Simulation summary

NaCl-type BaTe by GGA-PBE → unit cell volume (Z = 4) 356.2 Å³
Mo7WCr (space group Fmm2) by GGA-PBEsol → volume of the unit cell 537.8 Å³, number of atoms in the cell 36
BaSrHf2O6 (space group Fm-3m) by GGA-PBE → unit cell volume 578.6 Å³, number of formula units Z 4
rhombohedral ScAl3(BO3)4 (space group R32) by r²SCAN+rVV10 → cell volume V (hexagonal axes, Z = 3) 520.8 Å³
rhombohedral Mg3BeS2Se2 (space group R3m) by LDA → unit-cell volume (hexagonal axes, Z = 3) 513.1 Å³
orthorhombic LuYAl2O6 (space group Pmc21) by r²SCAN → volume of the conventional unit cell 201.2 Å³, number of atoms in the cell 20
PbGeSSe (space group Pmn21) by GGA-PBE → unit cell volume (Z = 2) 206.3 Å³
tetragonal CoIn2 (space group I4/mcm) by vdW-DF-cx → unit cell volume 218.0 Å³, number of formula units Z 4
Sr29La2O32 (space group I4/mmm) by HSE06 → cell volume V (126 atoms) 2192 Å³, volume per atom 17.40 Å³
cubic Al3Ag (space group Pm-3m) by EAM (force field) → unit-cell volume (4 atoms) 66.78 Å³
tetragonal BaWO4 by r²SCAN → unit-cell volume 404.7 Å³, number of formula units Z 4
tetragonal BaGeP2 (space group I-42d) by HSE06 → cell volume (Z = 4) 414.0 Å³
monoclinic AgCuAl3 (space group P2/m) by PET-OMat-S (machine-learned potential) → unit cell volume (Z = 2) 165.2 Å³, volume per atom 16.52 Å³
tetragonal YbRh2SiP (space group I4mm) by r²SCAN → conventional cell volume 156.9 Å³, number of atoms in the cell 10
triclinic Sn3Si2C4Ge (space group P1) by GGA-PBE → conventional cell volume (10 atoms) 155.9 Å³
LaAgF4 (space group P4/mmm) by r²SCAN → conventional cell volume 95.61 Å³, number of atoms in the cell 6
orthorhombic La2CoO4 (space group Cmce) by r²SCAN → volume of the unit cell 385.8 Å³, number of atoms in the cell 28
CrTiN2 (space group R-3m) by GGA-PBEsol → unit cell volume (hexagonal axes, Z = 3) 106.1 Å³
monoclinic Zr2TaCN (space group C2) by HSE12s → unit cell volume 276.5 Å³, number of formula units Z 4
cubic TiFeIrGa (space group F-43m) by r²SCAN → conventional cell volume (16 atoms) 211.7 Å³
tetragonal SiC (space group P42/mnm) by GFN1-xTB (tight binding) → unit cell volume 94.89 Å³, number of atoms in the cell 8
MgPtAl5 (space group P4/mmm) by r²SCAN → unit cell volume 120.8 Å³, number of formula units Z 1
V4HfSiN2 (space group P-6m2) by HSE12s → unit-cell volume (Z = 1) 94.80 Å³
tetragonal Sc5Cu4Al (space group P4/mmm) by SG4 → unit-cell volume (10 atoms) 171.8 Å³